Computed values

crystal, space group, theory, result
hexagonal WNiSb2, "P6_3/mmc, No. 194", HSE06, unit cell volume 147.1 Å³; number of formula units Z 2; volume per atom 18.38 Å³
tetragonal Al5Cu, "P4/mmm, No. 123", r2SCAN+rVV10, unit-cell volume (6 atoms) 89.82 Å³
monoclinic NbCoI6, "Pc, No. 7", r2SCAN+U+rVV10, unit cell volume 599.8 Å³; number of atoms in the cell 16; volume per atom 37.49 Å³
tetragonal GaInTi2, "P4/mmm, No. 123", r2SCAN+D3(BJ), cell volume V 67.38 Å³; number of formula units Z 1